* Na2PbGeCl6 (space group R3): HSE06 lowest ω_opt(Γ) (< 0 if imaginary) 47.72 cm^-1
* ordered Hg0.5Cd0.5Se (space group R3m): r2SCAN lowest ω_opt(Γ) (< 0 if imaginary) 18.52 cm^-1